Computed values

orthorhombic LaNi (Cmcm, No. 63) (+1% biaxial strain in the (001) plane) was studied in PBEsol+DMFT, where its electronic heat capacity coefficient γ equals 4.296 mJ/(mol K²). When unstrained LaNi (Cmcm) is measured, the Sommerfeld coefficient is 5 mJ/(mol K²).
Within PBEsol+DMFT, monoclinic CrFeNb2Ru2 (C2/m, No. 12) is found to have an electronic heat capacity coefficient γ of 20.706 mJ/(mol K²).
Within PBEsol+DMFT, tetragonal GaNi2Pd (P4/mmm, No. 123) (-1.6% biaxial strain in the (110) plane) is found to have an electronic heat capacity coefficient γ of 23.668 mJ/(mol K²).
orthorhombic AgAl2Co4Cu (Cmmm, No. 65) was studied in PBEsol+DMFT, where its electronic heat capacity coefficient γ equals 99.20 mJ/(mol K²).
Within PBEsol+DMFT, cubic Mo2TaZr (Fm-3m, No. 225) is found to have an electronic heat capacity coefficient γ of 12.208 mJ/(mol K²).
Within PBEsol+DMFT, orthorhombic RhTa (Cmcm, No. 63) is found to have an electronic heat capacity coefficient γ of 3.330 mJ/(mol K²).
Within PBEsol+DMFT, monoclinic Cr3Ir7 (C2/m, No. 12) is found to have an electronic heat capacity coefficient γ of 53.37 mJ/(mol K²).
tetragonal Ni8Zn (I4/mmm, No. 139) (+1% uniaxial strain along [110]) was studied in PBEsol+DMFT, where its electronic heat capacity coefficient γ equals 110.79 mJ/(mol K²).
Within PBEsol+DMFT, tetragonal CoIn5La (P4/mmm, No. 123) (+2.25% shear strain between [100] and [001]) is found to have an electronic heat capacity coefficient γ of 7.721 mJ/(mol K²).
Within PBEsol+DMFT, CrB-type NbB (Cmcm) is found to have an electronic heat capacity coefficient γ of 1.268 mJ/(mol K²). In experiments on it, the Sommerfeld coefficient is 1.55 mJ/(mol K²).
Within PBEsol+DMFT, cubic Ni4RhW (F-43m, No. 216) is found to have an electronic heat capacity coefficient γ of 23.802 mJ/(mol K²).
Within PBEsol+DMFT, tetragonal NbRh2Sn (I4/mmm, No. 139) is found to have an electronic heat capacity coefficient γ of 10.356 mJ/(mol K²).